{"compound": "rutile HfO2", "space_group": "#136", "method": "LDA", "cell volume V (Z = 2) [Å³]": 72.56}
{"compound": "C15 TaV2", "space_group": "Fd-3m", "method": "HSEsol", "cell volume V (Z = 8) [Å³]": 346.3}
{"compound": "RbMnO2", "space_group": "#12", "method": "r²SCAN+rVV10", "cell volume V (Z = 2) [Å³]": 112.1, "volume per atom [Å³]": 14.01}
{"compound": "chalcopyrite ZnSiSb2", "method": "r²SCAN", "cell volume V (Z = 4) [Å³]": 439.4}
{"compound": "USi3", "space_group": "#221", "method": "rev-vdW-DF2", "cell volume V (4 atoms) [Å³]": 65.16}
{"compound": "Zn2NI", "space_group": "#156", "method": "PBE+D3(BJ)", "cell volume V (4 atoms) [Å³]": 78.12}
{"compound": "Cs2KCrH6", "space_group": "#225", "method": "r²SCAN", "cell volume V (Z = 4) [Å³]": 710.8}
{"compound": "Mo2P3", "space_group": "#187", "method": "LDA", "cell volume V [Å³]": 74.90, "number of formula units Z": 1}